Computed values

[r2SCAN+U+rVV10 shifted to the HSE06 gap] KMgTiCl6 (C2/c): refractive index in the long-wavelength limit = 1.70, electronic part of the relative permittivity (εel) = 2.90, index of refraction at 589 nm = 1.74, Δn (long-wavelength limit) = 0.020, double refraction for 589 nm light = 0.024, Abbe value = 29
[r2SCAN meta-GGA] Nb2HfC2 (#71): dimensionless electron–phonon coupling λel-ph = 0.283, electron mean free path (EMFP) at 300 K = 10.57 nm
[derived from HSE06, and from the study of self-trapping (r2SCAN, with the carrier's self-interaction removed), with any spin-orbit correction] Cs4Sn(SH)3(SeH)3 (R3c): calculated separation of the self-trapped hole level from the CBM (any SOC correction included in the gap) = 1.83 eV
[r2SCAN+rVV10 with HSE06 band edges] PtO2N2 (#166), oxygen-site sulfur, reservoirs: phases into which the host would decompose: ΔEf(q = 0) with the Fermi energy at the VBM = 1.80 eV
[r2SCAN+rVV10] PtBa2H4 (#139), (103) face: surface energy σ = 0.56 J m⁻²
[r2SCAN+rVV10] VNiRb2S4 (#70): electric field gradient Vzz at Rb = 2.64 ×10²¹ V/m², EFG asymmetry parameter η at the Rb site = 0.96, abs(CQ) for Rb = 8.52 MHz, max. NQR freq. (Rb) = 4.87 MHz, electric field gradient Vzz at Ni = -14.0 ×10²¹ V/m², EFG asymmetry parameter η at the Ni site = 0.22
[r2SCAN+rVV10] Mg3Sb2(0001) [P-3m1] deposited on InSbS3(001) [Pnma]: work of separation per unit area = 0.51 J m⁻², closest atomic contact across the interface = 2.55 angstrom, interfacial dipole energy = -0.47 eV
[HSEsol] pyrite-type GeN2 (#205), (001)-plane biaxial strain: -1%: calculated band gap = 3.93 eV